Calculated properties

Zr2TiIn (C2/m, #12); DFT-r2SCAN; E_form: -0.22 eV/atom
Li2AuIn (F-43m), holes; r²SCAN with spin–orbit coupling (remark: The undoped crystal's own electrons and holes change the coefficient by 10 μV/K or more up to 10²⁰ per cm³ at 300 K, up to 10²¹ at 600 K and up to 10²¹ at 900 K, and the second set's often at heavier doping and lower temperature too. Those values, of which some even have their sign reversed, hang on the overlap, and on giving electrons and holes the same relaxation time. r2SCAN can close a real gap. HSE06 gives these bands no gap); Seebeck coefficient (1e+18 cm⁻³ doping, 300 K): 0 μV/K; Seebeck coefficient (1e+19 cm⁻³ doping, 300 K): 0 μV/K; Seebeck coefficient (1e+20 cm⁻³ doping, 300 K): 0 μV/K; Seebeck coefficient (1e+21 cm⁻³ doping, 300 K): 0 μV/K
Sr2SCl2 (P-3m1, #164); Boltzmann equation in r²SCAN+rVV10; off-diagonal fraction κ_OD/κ_L at 300 K (BTE, r2SCAN): 12.78 %; r2SCAN Boltzmann-transport lattice thermal conductivity anisotropy (highest/lowest direction) at 300 K: 1.10; smallest eigenvalue of the κ_L tensor at 300 K (r2SCAN-BTE): 1.33 W m-1 K-1; average phonon linewidth-to-frequency ratio at 300 K from the Boltzmann transport equation with r2SCAN: 6.06 %; direction-averaged lattice thermal conductivity κ_L at 300 K from dispersion-corrected r2SCAN: 1.42 W m-1 K-1
ZnSc4N3 (P6_3/mmc, #194); DFT-r2SCAN; magnetization: 0.031 T; spin polarization at E_F: -42 %
Y3PtAl3 (C2/m); DFT-r2SCAN; C11: 132 GPa; C12: 51.2 GPa; C13: 42.7 GPa; C22: 119 GPa; C23: 70.7 GPa; C33: 117 GPa
CsHg2MnBr8 (P-1, #2); DFT-HSE06; size of the largest magnetic moment inside any manganese atomic sphere: 3.94 μB
K2AuVS4 (Fddd, #70); r²SCAN+rVV10; V NQCC (absolute value): 0.246 MHz; highest nuclear quadrupole resonance frequency of vanadium: 0.050 MHz; S-site V_zz: 7.64 ×10²¹ V/m²; η of the EFG at S: 0.63; S NQCC (absolute value): 12.8 MHz; highest nuclear quadrupole resonance frequency of sulfur: 6.83 MHz
Zr4N5 (C2/m, #12); DFT-r2SCAN; bulk modulus B: 217 GPa
AgAlSe2O8 (C2/m, #12), at p = 4 GPa; HSE06+BSE; ground-state direct-exciton binding energy: 0.802 eV; index of refraction at 589 nm (excitons included): 1.840
LiBiF6 (R-3, #148), at T = 300 K; DFT-r2SCAN; ω at 50% κ_ph accumulation: 37 cm^-1; ω at 90% κ_ph accumulation: 185 cm^-1
MgMoO4·H2O (P-1, #2), Li substituting for Mg (Li_{Mg}), at the chemical potential limit most favorable to the defect; r²SCAN with HSE06 band edges; charge-state 0 formation energy (E_F at the VB maximum): 1.73 eV; charge-state -1 formation energy (E_F at the VB maximum): 3.71 eV
amorphous Sn65In35 oxide; r²SCAN+rVV10 (remark: a learned potential made the glass); density ρ: 6.693 g/cm^3; elastic modulus: 119.701 GPa; average cation coordination number: 5.841; mean bond length ⟨d⟩: 2.099 Å; formation energy: -1.766 eV/atom
monoclinic HfO2 (P2_1/c, #14), interstitial F paired with Sc substituting for Hf (F_{i}–Sc_{Hf}); DFT-HSE06 (remark: Sc_Hf–F_i can rearrange into a lower defect; shallow levels aren't counted); lowest stable charge state: -2 e
ordered Y3Al0.5Ga0.5N (Fm-3m, #225), [110]–[001] shear strain: +6.75%; TM; average DOS within approximately ±0.2 eV of the Fermi level: 0.398 states/eV per atom; total energy per atom referenced to zero strain: 19.62 meV/atom; shear stress: 4.521 GPa
Mg2PdZn2 (C2/c, #15); DFT-r2SCAN; Drude plasma energy ħΩ_p: 6.26 eV; root mean square (RMS) electron velocity on the Fermi surface: 8.98 ×10⁵ m/s; ρλ: 12.2 ×10⁻¹⁶ Ω m²; minimum unscreened plasma frequency: 5.55 eV; highest plasma frequency ω_p in any direction: 6.78 eV; product of resistivity and electron mean free path along the most favourable axis: 10.6 ×10⁻¹⁶ Ω m²
Nb5Mo (P4/mmm, #123); vdW-DF2 (remark: without LO-TO splitting); highest Γ-point phonon frequency: 216 cm^-1
film of Si2CN4(100) (Aea2) on lead(II) oxide (100) (Pbcm); r²SCAN+rVV10; work of separation: 0.27 J/m²; minimum atom–atom distance between film and substrate: 2.98 Å; interfacial dipole: 0.65 eV
W3Mo3Te8 (R3); DFT-r2SCAN; density ρ: 8.31 g/cm^3; energy relative to the most stable decomposition products: 32 meV/atom; cohesive energy (E_coh): 4.40 eV/atom; DOS(E_F): 0.28 per eV per atom
GaAlSb2 (I-42d), at 600 K; r²SCAN+rVV10; ω at 50% κ_ph accumulation: 33 cm^-1; ω at 90% κ_ph accumulation: 75 cm^-1
ordered ReAl0.5Ga0.5Si (P4mm, #99), m/n superlattice, m = 1, n = 1; DFT-r2SCAN; V/N: 13.5 Å³/atom
ordered Sc0.8In0.2N (Immm, #71); DFT-PBEsol (remark: doubtful); softest optical mode frequency at q = 0 (negative if unstable): 119.1 cm^-1; ε_∞ (isotropic average): 10.42; average Grüneisen parameter at 300 K: 1.843; static refractive index n(0) averaged over directions: 3.228
Pb2Ni(PO4)2 (P2_1/c, #14); r²SCAN+U; P 3p orbital occupancy per atom: 1.0; band center ε_3p − E_VBM of occupied P states: -5.19 eV; O 2p orbital occupancy per atom: 5.0; band center ε_2p − E_VBM of occupied O states: -2.99 eV
HfTe5 (Cm); r²SCAN+rVV10; rigidity modulus: 15.0 GPa; Young's modulus E: 36.9 GPa; Poisson's ratio σ: 0.23; density ρ: 6.97 g/cm^3; bulk modulus: 19.9 GPa; elastic anisotropy index Aᵁ: 3.3 [measured: HfTe5 (Cmcm): density 6.806 g/cm³ (298 K, pycnometry)]
La8As2O8Se (C2/m, #12); r²SCAN+rVV10; E_form: -3.19 eV/atom